Computed values

Ca₂SbN₃ [C2/c, monoclinic]; PET-OMat-S+D3(BJ) (machine-learned potential); unit cell volume (24 atoms): 380.8 Å³; volume per atom: 15.87 Å³